Calculations on CuO5Sr4 [Cmcm, no. 63] with HSE yield a magnetic moment of 0.00 μB/formula unit.

Calculations on CsNi2S2 [I4/mmm, no. 139] with GGA-PBE yield a magnetic moment of 0.00 μB/formula unit.